{"formula": "tetragonal SnPbSi14", "sg": "P-42m", "xc": "PET-OMat-S (machine-learned potential)", "unit cell volume (Z = 1) [Å³]": 356.3, "volume per atom [Å³]": 22.27}
{"formula": "cubic ordered Al0.25Ga0.75P", "sg": "P-43m", "xc": "r²SCAN", "unit cell volume (8 atoms) [Å³]": 162.7, "volume per atom [Å³]": 20.34}
{"formula": "ZrTiNbN3", "sg": "I4mm", "xc": "PBE", "unit cell volume [Å³]": 131.2, "number of formula units Z": 2}
{"formula": "trigonal CdMgS2", "sg": "P3m1", "xc": "PBE", "unit cell volume [Å³]": 98.36, "number of formula units Z": 1}
{"formula": "tetragonal SrMn2O4", "sg": "I41/a", "xc": "r²SCAN", "unit cell volume [Å³]": 348.6, "number of formula units Z": 4}
{"formula": "BaAu2As4", "sg": "Fddd", "xc": "r²SCAN", "unit cell volume (56 atoms) [Å³]": 1443, "volume per atom [Å³]": 25.76}
{"formula": "HoIr2", "sg": "Fd-3m", "xc": "r²SCAN", "unit cell volume (24 atoms) [Å³]": 423.1, "volume per atom [Å³]": 17.63}
{"formula": "Ti8CN", "sg": "Fm-3m", "xc": "HSE06", "unit cell volume (40 atoms) [Å³]": 581.7}
{"formula": "orthorhombic SiO2 (silicon(IV) oxide)", "sg": "Ima2", "xc": "PBE+D3", "remark": "doubtful: it relaxed to a cell whose proportions differ from the given one's by over 8%", "unit cell volume (Z = 8) [Å³]": 403.3, "volume per atom [Å³]": 16.81}
{"formula": "orthorhombic Ac3AgHg2", "sg": "Cmmm", "xc": "r²SCAN", "unit cell volume (12 atoms) [Å³]": 385.7}
{"formula": "ScIn2Ga2N5", "sg": "Imm2", "xc": "PBEsol", "unit cell volume (20 atoms) [Å³]": 269.9}
{"formula": "hexagonal Li8GeO6", "sg": "P63cm", "xc": "r²SCAN", "unit cell volume [Å³]": 276.9, "number of formula units Z": 2, "volume per atom [Å³]": 9.230}